When BaSr2MnO5 (space group I4/mcm) is calculated with r2SCAN+U, the modulus of elasticity in shear is 52.4 GPa, the Young's modulus E is 132 GPa, the Poisson's ratio ν is 0.26, the density is 5.36 g cm⁻³, the modulus of hydrostatic compression is 89.3 GPa and the universal anisotropy index A^U is 0.06.